Calculated properties

GaAl3As2Sb2 [Cm] | DFT (PBEsol) | heat of formation: -0.23 eV/atom